Calculated properties

Formula	Symmetry	Functional	Theoretical spin-orbit-corrected G0W0 minimum direct gap [eV]	Theoretical G0W0+SOC direct–fundamental gap difference [eV]
zircon-type scandium orthoarsenate	I4₁/amd	G₀W₀@r2SCAN (with r2SCAN's spin-orbit coupling added)	6.86	0.00